Crystal, Space group, Case, Method, Remark, Result
monoclinic K2NiO6Rh2, C2/m, -, r2SCAN+U, -, valence-band hole effective mass at an angle of 3° to a 2.1 m_0; hole effective mass along the b axis 3.0 m_0; m* of holes at 3° from the normal to (001) 37 m_0
orthorhombic CaHf2O6Pb, Imm2, "point defect Ag_{Ca}, 1 out of 4", DFT (r2SCAN), "doubtful: the run may have ended in a false, metastable or unconverged electronic or spin state", net spin magnetic moment per cell 0.209 Bohr magnetons; maximum site-projected spin moment 0.024 Bohr magnetons
HgZnTe2, R3m, -, DFT-PBEsol, -, lowest zone-center optical phonon frequency (negative if imaginary) 27.41 cm-1; direction-averaged lattice contribution to the thermal conductivity at 300 K 2.372 W/m-K; κ_lat ⊥ c at 300 K 2.588 W/m-K; orientation-averaged phonon thermal conductivity at 300 K for isotopically pure material 2.392 W/m-K
TiMo2Ir, F-43m, -, DFT-PBEsol, -, elastic stiffness constant C44 103.4 GPa; isotropically averaged Drude plasma energy 4.227 eV; directionally averaged resistivity–mean free path product 10.92 10⁻¹⁶ Ω m²; VRH Poisson's ratio 0.323; aggregate compressional wave velocity VP 5.807 km s⁻¹; isotropic aggregate VS 2.970 km s⁻¹
tetragonal CuGdOS, P4/nmm, -, DFT (r2SCAN), -, EFG Vzz (Gd) 11.9 ×10²¹ V/m²; EFG asymmetry parameter η at the Gd site 0.00; absolute value of eQV_zz/h at the gadolinium nucleus 365 MHz; max. NQR freq. (Gd) 183 MHz; EFG Vzz (Cu) 0.042 ×10²¹ V/m²; EFG asymmetry parameter η at the Cu site 0.00
In2GaAlP4, R3m, -0.8% biaxial strain in the (0001) plane, GFN1-xTB (tight binding), -, E(ε) − E(0) 1.278 meV atom⁻¹; average in-plane stress (tensile positive) -1.066 GPa
CsLuNiSe3, P21/m, -, r2SCAN+rVV10, -, magnetization M 0.00 μB per atom
orthorhombic Ba3N4W, Pbca, -, DFT (r2SCAN), -, energy separation between the two highest valence bands 0.00 eV
Tl2PdI4, P4/mmm, -, r2SCAN+rVV10, -, energy separation between the two highest valence bands 0.24 eV
rhombohedral As4In7Sb3, R3, -, hybrid DFT (HSE06), -, calculated width of the largest electronic gap close to EF 0.293 eV; calculated E_LUMO − E_HOMO 0.293 eV
Nb2Fe3Pt3, Pmmm, -, PBEsol+DMFT, -, largest paramagnetic-state d-shell local moment at long times 1.828 Bohr magnetons; maximum equal-time d-shell moment 2.369 Bohr magnetons; quasiparticle mass renormalisation 2.752
orthorhombic F5GaSi, Immm, -, hybrid DFT (HSE06), -, calculated minimum vertical gap between the valence and conduction bands 4.94 eV; calculated electronic band gap Eg with SOC included 4.91 eV